DFT results

When YTi2Si2 [I4/mmm] is calculated with r²SCAN, the max. atomic-sphere spin moment m_s is 0.70 μ_B. We ran r²SCAN+rVV10 on C15H11Cl2NO4 [P-1, #2] and found that its H–O nearest-neighbor distance is 0.98 Å, its C–H nearest-neighbor distance is 1.08 Å, its C–O nearest-neighbor distance is 1.22 Å, its O–N nearest-neighbor distance is 1.23 Å, its first-neighbor distance r(C–C) is 1.38 Å and its C–Cl nearest-neighbor distance is 1.74 Å.